DFT results

We ran GGA-PBEsol on AuSc2Ge3 in P3m1 and found that its unit cell volume is 107.1 Å³ and its number of atoms in the cell is 6.
When La2AgIn3 in P3m1 is calculated with r²SCAN, the unit cell volume is 167.1 Å³, the number of atoms in the cell is 6 and the volume per atom is 27.86 Å³.